Task: estimate the SevenNet-0 (machine-learned potential) result for rutile NbO2.
Answer: volume of the conventional unit cell 73.31 Å³ and number of formula units Z 2